Simulation summary

Lu5NaC2O4 (C2/m) | r2SCAN meta-GGA | cell volume (24 atoms) 327.1 Å³
RuMnSr2O6 (P4/mmm) | r2SCAN meta-GGA | cell volume (Z = 1) 117.6 Å³
Na3NCl6 (C2/m) | r2SCAN meta-GGA | cell volume (Z = 4) 968.8 Å³
SnAg2GeSe4 (Pmn21) | r2SCAN+rVV10 | cell volume 417.3 Å³ | number of atoms in the cell 16
Cr2MgCl6 (C2/m) | rVV10 | cell volume 402.0 Å³ | number of formula units Z 2
SbTaBr8 (P2/m) | optB88-vdW | cell volume (10 atoms) 312.9 Å³
HfTi3Si4 (Pmmm) | r2SCAN+D3(BJ) | cell volume 118.9 Å³ | number of formula units Z 1
Mg2BaS3 (Immm) | BLYP | cell volume 297.9 Å³ | number of atoms in the cell 12
CaF2 (calcium fluoride) (Fm-3m) | CHGNet 0.3.0 (machine-learned potential) | cell volume (Z = 4) 167.7 Å³
VAu3Se4 (P-43m) | r2SCAN meta-GGA | cell volume 217.5 Å³ | number of formula units Z 1
AuNb4 (Fmmm) | r2SCAN+SOC | cell volume 354.8 Å³ | number of atoms in the cell 20
AlPt5 (Cmmm) | DFT (PBEsol) | cell volume (Z = 2) 176.7 Å³
MgSn2Sb2 (R-3m) | OFR2 | cell volume (hexagonal axes) 413.8 Å³ | number of formula units Z 3
zinc-blende beryllium selenide | r2SCAN meta-GGA | cell volume 137.9 Å³ | number of atoms in the cell 8
Cu2ScYTe4 (P2/m) | DFT (PBEsol) | cell volume 208.1 Å³ | number of formula units Z 1
InAl4BiSb4 (Cm) | DFT (PBEsol) | cell volume 614.2 Å³ | number of atoms in the cell 20 | volume per atom 30.71 Å³